r2SCAN meta-GGA predicts that EuPd₂Al₃ (P6/mmm) has a states at the Fermi level per eV per atom of its element (Eu 5d) of 0.51, a states at the Fermi level per eV per atom of its element (Eu 4f) of 2.21, a states at the Fermi level per eV per atom of its element (Pd 4d) of 0.16 and a states at the Fermi level per eV per atom of its element (Al 3p) of 0.35.
r2SCAN meta-GGA predicts that Ca8B3N8 (C2/m) has a states at the Fermi level per eV per atom of its element (Ca 3d) of 0.069, a states at the Fermi level per eV per atom of its element (B 2p) of 0.037 and a states at the Fermi level per eV per atom of its element (N 2p) of 0.035.
r2SCAN meta-GGA predicts that Mn₂Co₄Sn₂C (I4/mmm) has a states at the Fermi level per eV per atom of its element (Mn 3d) of 0.31, a states at the Fermi level per eV per atom of its element (Co 3d) of 0.80, a states at the Fermi level per eV per atom of its element (Sn 5s) of 0.029, a states at the Fermi level per eV per atom of its element (Sn 5p) of 0.13 and a states at the Fermi level per eV per atom of its element (C 2p) of 0.25.
r2SCAN meta-GGA predicts that ZrCu₂Zn₉ (I4₁/amd) has a states at the Fermi level per eV per atom of its element (Zr 4d) of 0.90, a states at the Fermi level per eV per atom of its element (Cu 3d) of 0.039 and a states at the Fermi level per eV per atom of its element (Zn 3d) of 0.005.
r2SCAN meta-GGA gives ScPd₅Au₆ (Immm) a states at the Fermi level per eV per atom of its element (Sc 3d) of 0.53, a states at the Fermi level per eV per atom of its element (Pd 4d) of 0.35 and a states at the Fermi level per eV per atom of its element (Au 5d) of 0.11.
r²SCAN+rVV10 predicts that Sr6AuAs2N (P21/c) has a states at the Fermi level per eV per atom of its element (Sr 4d) of 0.12, a states at the Fermi level per eV per atom of its element (Au 5d) of 0.004, a states at the Fermi level per eV per atom of its element (As 4s) of 0.011, a states at the Fermi level per eV per atom of its element (As 4p) of 0.064 and a states at the Fermi level per eV per atom of its element (N 2p) of 0.037.
r²SCAN+rVV10 gives In₂Se (indium(I) selenide) (I4₁/amd) a states at the Fermi level per eV per atom of its element (In 5s) of 0.073, a states at the Fermi level per eV per atom of its element (In 5p) of 0.14 and a states at the Fermi level per eV per atom of its element (Se 4p) of 0.23.
r²SCAN+rVV10 predicts that Ba5AuP (P21/m) has a states at the Fermi level per eV per atom of its element (Ba 5d) of 0.42, a states at the Fermi level per eV per atom of its element (Au 5d) of 0.015 and a states at the Fermi level per eV per atom of its element (P 3p) of 0.10.
r2SCAN meta-GGA predicts that Ti₂Co₂In (Immm) has a states at the Fermi level per eV per atom of its element (Ti 3d) of 0.96, a states at the Fermi level per eV per atom of its element (Co 3d) of 0.42, a states at the Fermi level per eV per atom of its element (In 5s) of 0.011 and a states at the Fermi level per eV per atom of its element (In 5p) of 0.20.
r2SCAN meta-GGA predicts that Sr2MgPt3Al4 (P-4m2) has a states at the Fermi level per eV per atom of its element (Sr 4d) of 0.62, a states at the Fermi level per eV per atom of its element (Pt 5d) of 0.28 and a states at the Fermi level per eV per atom of its element (Al 3p) of 0.73.
r2SCAN meta-GGA gives BaAu₈Zn₄ (I4/mmm) a states at the Fermi level per eV per atom of its element (Ba 5d) of 0.44, a states at the Fermi level per eV per atom of its element (Au 5d) of 0.066 and a states at the Fermi level per eV per atom of its element (Zn 3d) of 0.007.
r2SCAN meta-GGA predicts that Zr3Al3Si2 (P-62m) has a states at the Fermi level per eV per atom of its element (Zr 4d) of 0.99, a states at the Fermi level per eV per atom of its element (Al 3p) of 0.12 and a states at the Fermi level per eV per atom of its element (Si 3p) of 0.064.
r2SCAN meta-GGA gives Ti₄Fe₃Cu (P4/mmm) a states at the Fermi level per eV per atom of its element (Ti 3d) of 0.64, a states at the Fermi level per eV per atom of its element (Fe 3d) of 0.53 and a states at the Fermi level per eV per atom of its element (Cu 3d) of 0.21.
r²SCAN+rVV10 predicts that K₂PuSnTe₄ (P2/m) has a states at the Fermi level per eV per atom of its element (Pu 6d) of 0.36, a states at the Fermi level per eV per atom of its element (Pu 5f) of 0.72, a states at the Fermi level per eV per atom of its element (Sn 5s) of 0.87, a states at the Fermi level per eV per atom of its element (Sn 5p) of 0.046, a states at the Fermi level per eV per atom of its element (Te 5s) of 0.005 and a states at the Fermi level per eV per atom of its element (Te 5p) of 0.67.
r2SCAN meta-GGA predicts that PdPtZnGa (F4̄3m) has a states at the Fermi level per eV per atom of its element (Pd 4d) of 0.30, a states at the Fermi level per eV per atom of its element (Pt 5d) of 0.32, a states at the Fermi level per eV per atom of its element (Zn 3d) of 0.009, a states at the Fermi level per eV per atom of its element (Ga 4s) of 0.079 and a states at the Fermi level per eV per atom of its element (Ga 4p) of 0.43.
r2SCAN meta-GGA predicts that CaCu₉Sn₄ (I4/mcm) has a states at the Fermi level per eV per atom of its element (Ca 3d) of 0.31, a states at the Fermi level per eV per atom of its element (Cu 3d) of 0.054, a states at the Fermi level per eV per atom of its element (Sn 5s) of 0.020 and a states at the Fermi level per eV per atom of its element (Sn 5p) of 0.23.
r2SCAN meta-GGA gives FeCo₄Pt₅ (Pmmm) a states at the Fermi level per eV per atom of its element (Fe 3d) of 0.57, a states at the Fermi level per eV per atom of its element (Co 3d) of 0.90 and a states at the Fermi level per eV per atom of its element (Pt 5d) of 0.26.
r2SCAN meta-GGA predicts that TiNb4S8 (P63/mmc) has a states at the Fermi level per eV per atom of its element (Ti 3d) of 1.56, a states at the Fermi level per eV per atom of its element (Nb 4d) of 0.21 and a states at the Fermi level per eV per atom of its element (S 3p) of 0.047.
r2SCAN meta-GGA predicts that La₄PdAl (P2₁/m) has a states at the Fermi level per eV per atom of its element (La 5d) of 1.05, a states at the Fermi level per eV per atom of its element (La 4f) of 0.11, a states at the Fermi level per eV per atom of its element (Pd 4d) of 0.16 and a states at the Fermi level per eV per atom of its element (Al 3p) of 0.38.
r2SCAN meta-GGA predicts that Mn₂NiRh₉ (P4/mmm) has a states at the Fermi level per eV per atom of its element (Mn 3d) of 0.54, a states at the Fermi level per eV per atom of its element (Ni 3d) of 0.90 and a states at the Fermi level per eV per atom of its element (Rh 4d) of 1.12.
r2SCAN meta-GGA predicts that CdCrSnS₄ (Imma) has a states at the Fermi level per eV per atom of its element (Cd 4d) of 0.003, a states at the Fermi level per eV per atom of its element (Cr 3d) of 0.63, a states at the Fermi level per eV per atom of its element (Sn 5s) of 0.27, a states at the Fermi level per eV per atom of its element (Sn 5p) of 0.039 and a states at the Fermi level per eV per atom of its element (S 3p) of 0.14.
r2SCAN meta-GGA gives SrCu3S3 (R-3) a states at the Fermi level per eV per atom of its element (Sr 4d) of 0.11, a states at the Fermi level per eV per atom of its element (Cu 3d) of 0.65 and a states at the Fermi level per eV per atom of its element (S 3p) of 0.64.
r2SCAN meta-GGA predicts that La₃YRu₂ (C2/m) has a states at the Fermi level per eV per atom of its element (La 5d) of 0.55, a states at the Fermi level per eV per atom of its element (La 4f) of 0.052, a states at the Fermi level per eV per atom of its element (Y 4d) of 0.64 and a states at the Fermi level per eV per atom of its element (Ru 4d) of 0.30.
r²SCAN+rVV10 gives C26H18Mn4N20O10 (P-1) a states at the Fermi level per eV per atom of its element (Mn 3d) of 0.72, a states at the Fermi level per eV per atom of its element (C 2p) of 0.12, a states at the Fermi level per eV per atom of its element (O 2p) of 0.082, a states at the Fermi level per eV per atom of its element (N 2p) of 0.12 and a states at the Fermi level per eV per atom of its element (H 1s) of 0.00.